Computed values

[r2SCAN+rVV10] iron tantalum selenide (FeTaSe3) (space group P21/m): conventional cell volume (10 atoms) = 218.8 Å³
[r2SCAN+rVV10] galena (lead sulfide) (space group Fm-3m): conventional cell volume = 209.8 Å³, number of formula units Z = 4
[r2SCAN] Y-Zr-Au compound Y2ZrAu6 (space group C2/m): conventional cell volume (18 atoms) = 368.1 Å³, volume per atom = 20.45 Å³
[r2SCAN] lanthanum cobalt nickel germanide (La2CoNi3Ge4) (space group P-4m2): conventional cell volume (10 atoms) = 171.3 Å³
[MACE-MPA-0 (machine-learned potential)] Ba-Ir-Ni-Zn compound Ba2IrNiZn6 (space group R-3m): conventional cell volume (hexagonal axes) = 671.8 Å³, number of formula units Z = 3, volume per atom = 22.39 Å³
[PET-OMat-S (machine-learned potential)] MgCdZnSeS2 (space group C2): conventional cell volume = 580.9 Å³, number of formula units Z = 4, volume per atom = 24.20 Å³
[r2SCAN] Cs2Se2O7 (space group C2/c): conventional cell volume = 908.6 Å³, number of formula units Z = 4
[LAK] calcium indium oxide (Ca3In2O6) (space group I4/mmm): conventional cell volume = 327.9 Å³, number of formula units Z = 2, volume per atom = 14.91 Å³